Computed values

At the PBEsol level, RuTa (Cmmm) shows a unit cell volume (Z = 4) of 123.9 Å³ and a volume per atom of 15.48 Å³.